With GGA-PBEsol, we obtain for Y3PdAg2 (space group P4/mmm) a cell volume (6 atoms) of 133.4 Å³ and a volume per atom of 22.23 Å³.